Calculated properties

1. MgB<sub>2</sub>(10-11) deposited on SiC(110) [F-43m]: r2SCAN+rVV10 shortest distance across 1.75 Å, interface dipole -0.84 eV
2. Cmcm ZrSi(010) on Fm-3m CsH(110): r2SCAN+rVV10 shortest distance across 1.55 Å, interface dipole 3.39 eV
3. ZrB<sub>12</sub>(100) deposited on Cs<sub>2</sub>Se<sub>3</sub>(010): r2SCAN+rVV10 shortest distance across 2.09 Å, interface dipole 2.05 eV
4. LuPd(110) deposited on cubic CdS(110): r2SCAN+rVV10 shortest distance across 2.56 Å, interface dipole -0.92 eV
5. I4/mmm Pt2Si(112) on P42/mnm SnO2(100): r2SCAN+rVV10 shortest distance across 1.70 Å, interface dipole -1.13 eV
6. ZrC(100) deposited on SrSiO<sub>3</sub>(11-1): r2SCAN+rVV10 shortest distance across 1.97 Å, interface dipole 0.05 eV
7. Pt(110) deposited on LaAsTe(101), lattice match 2: r2SCAN+rVV10 shortest distance across 2.39 Å, interface dipole 1.51 eV
8. TaS<sub>2</sub>(0001) deposited on BaPdS<sub>2</sub>(010): r2SCAN+rVV10 shortest distance across 3.26 Å, interface dipole 2.55 eV
9. TiW(100) [bcc (100)] deposited on Sr<sub>2</sub>ZnN<sub>2</sub>(001): r2SCAN+rVV10 shortest distance across 1.85 Å, interface dipole 3.24 eV
10. trigonal SiO<sub>2</sub>(01-11) deposited on InP(110): r2SCAN+rVV10 shortest distance across 1.68 Å
11. ScB<sub>2</sub>(0001) deposited on SrTa<sub>4</sub>O<sub>11</sub>(10-12): r2SCAN+rVV10 shortest distance across 2.08 Å
12. HoTe(100) deposited on Ge<sub>4</sub>As<sub>2</sub>Te<sub>7</sub>(0001): r2SCAN+rVV10 shortest distance across 2.96 Å, interface dipole -0.77 eV
13. SiO<sub>2</sub>(100) [I-42d] deposited on SnF<sub>3</sub>(110): r2SCAN+rVV10 shortest distance across 1.58 Å
14. TiN(100) deposited on CdAs<sub>2</sub>(110): r2SCAN+rVV10 shortest distance across 2.29 Å, interface dipole -0.869 eV
15. Fm-3m TiC(100) on P4mm PbTiO3(210): r2SCAN+rVV10 shortest distance across 2.00 Å, interface dipole 0.16 eV
16. YB<sub>12</sub>(110) deposited on Lu<sub>2</sub>Sn<sub>2</sub>O<sub>7</sub>(110): r2SCAN+rVV10 shortest distance across 1.38 Å, interface dipole -0.83 eV